At the RPBE level, cubic HfTa$_{3}$C$_{4}$ [Pm$\bar{3}$m] shows a unit-cell volume of 93.27 Å³ and a number of formula units Z of 1.
At the Tersoff (force field) level, Si [Pbam] shows a unit-cell volume (16 atoms) of 336.1 Å³.
At the DFT (r2SCAN) level, cubic AgAu$_{4}$Sn [F$\bar{4}$3m] shows a unit-cell volume (24 atoms) of 474.2 Å³ and a volume per atom of 19.76 Å³.
According to r²SCAN+D3(BJ), BiSbSeTe2 [C2] has a unit-cell volume of 648.0 Å³ and a number of formula units Z of 4.
According to DFT (LDA), rhombohedral YAlN$_{2}$ [R$\bar{3}$m] has a unit-cell volume (hexagonal axes, 12 atoms) of 133.2 Å³ and a volume per atom of 11.10 Å³.
At the DFT (r2SCAN) level, chalcopyrite CuBSe$_{2}$ shows a unit-cell volume of 270.2 Å³, a number of atoms in the cell of 16 and a volume per atom of 16.89 Å³.
According to PET-OMat-S (machine-learned potential), HfMoC2 [P4/mmm] has a unit-cell volume (Z = 1) of 45.52 Å³.
According to DFT (r2SCAN), La6GaSn2 [P-62m] has a unit-cell volume of 302.0 Å³ and a number of formula units Z of 1.
According to r²SCAN+rVV10, Ba2PtIn2BiAs2 [P3m1] has a unit-cell volume (8 atoms) of 247.4 Å³.
At the DFT (LDA) level, orthorhombic BaGe [Cmcm] shows a unit-cell volume of 243.3 Å³ and a number of atoms in the cell of 8.
According to DFT-PBE, L12 PtAu$_{3}$ has a unit-cell volume of 69.26 Å³, a number of formula units Z of 1 and a volume per atom of 17.32 Å³.
At the hybrid DFT (HSE06) level, trigonal Al$_{5}$InSb$_{6}$ [P31m] shows a unit-cell volume (Z = 1) of 362.2 Å³ and a volume per atom of 30.19 Å³.
According to r²SCAN+rVV10, full-Heusler TiNi$_{2}$In has a unit-cell volume (Z = 4) of 220.9 Å³.
According to DFT (r2SCAN), Sc3TaC4 [Pm-3m] has a unit-cell volume (8 atoms) of 96.08 Å³.
At the DFT (r2SCAN) level, Zn4SSe3 [I-42m] shows a unit-cell volume of 350.4 Å³ and a number of formula units Z of 2.
According to DFT (r2SCAN), orthorhombic HfZr$_{2}$TiN$_{4}$ [Pmm2] has a unit-cell volume of 90.86 Å³ and a number of formula units Z of 1.